We ran MS-PBEl on Ta5V (P4/mmm, #123) and found that its unit cell volume is 102.2 Å³ and its number of atoms in the cell is 6.
We ran MACE-MPA-0+D3(BJ) (machine-learned potential) on Mg3ZnGe2O8 (P-3m1, #164) and found that its unit cell volume is 155.9 Å³, its number of atoms in the cell is 14 and its volume per atom is 11.14 Å³.
When Y4N3 (Pm-3m) is calculated with SCAN+rVV10, the unit cell volume (Z = 1) is 116.6 Å³.
We ran DFT (LDA) on MgSnO2 (Imma, #74) and found that its unit cell volume (16 atoms) is 252.7 Å³.
We ran rev-vdW-DF2 on Hf3TiRh2 (P4/mmm) and found that its unit-cell volume is 106.3 Å³ and its number of atoms in the cell is 6.
We ran r2SCAN+SOC on NbMo2 (I4/mmm, #139) and found that its conventional cell volume is 98.09 Å³ and its number of atoms in the cell is 6.
We ran DFT-r2SCAN on Bi2MgO4 (P42/mbc) and found that its unit cell volume (28 atoms) is 452.2 Å³.
When Hf2Ru (I4/mmm) is calculated with PET-OMAD-S (machine-learned potential), the unit cell volume (6 atoms) is 108.5 Å³.